Calculated properties

With DFT-PBEsol, we obtain for wurtzite ZnTe (P63mc) (+2% biaxial strain in the (11-20) plane) a minimum optical phonon frequency ω_min at the Γ point (imaginary modes negative) of 41.59 cm-1.